At the PET-OMat-S (machine-learned potential) level, AlInTi₄C₂ (P6̄m2) shows a volume of the unit cell (8 atoms) of 116.9 Å³.
According to r2SCAN, TiRu3C (Pm-3m) has a volume of the unit cell (5 atoms) of 63.98 Å³.
According to PET-MAD-S 1.6 (machine-learned potential), Nb₂Ta (Cmmm) has a unit-cell volume (12 atoms) of 218.8 Å³ and a volume per atom of 18.23 Å³.
At the r2SCAN level, ReLu₂B₆ (Pmma) shows a cell volume (Z = 2) of 185.2 Å³ and a volume per atom of 10.29 Å³.
At the r2SCAN level, Mo2W5 (R-3m) shows a unit cell volume (hexagonal axes, Z = 3) of 332.4 Å³.
At the r2SCAN+rVV10 level, Ni₅La₂B₄ (C2/m) shows a volume of the unit cell (22 atoms) of 275.2 Å³.
At the PBEsol level, Co₄V₄SiGe₃ (P4̄3m) shows a unit cell volume of 159.7 Å³ and a number of atoms in the cell of 12.
At the LDA level, ZnTe (P6₄22) shows a unit cell volume of 150.9 Å³, a number of atoms in the cell of 6 and a volume per atom of 25.16 Å³.
According to MACE-MPA-0+D3(BJ) (machine-learned potential), Al₂GaInSb₄ (P4̄m2) has a conventional cell volume of 241.6 Å³, a number of atoms in the cell of 8 and a volume per atom of 30.20 Å³.
At the PET-OMat-S (machine-learned potential) level, HgMg₂BN₃ (P6₃/mmc) shows a cell volume V (14 atoms) of 201.7 Å³.
At the PBE level, Cd₂MgO₃ (P3m1) shows a volume of the unit cell (6 atoms) of 91.62 Å³.
According to r2SCAN+rVV10, Hg₅O (P3̄m1) has a volume of the unit cell (Z = 1) of 122.1 Å³.